{"formula": "KGaS2", "sg": "C2/c", "xc": "DFT-r2SCAN", "band centre from the valence band top (filled shells, S 3p) [eV]": -1.61}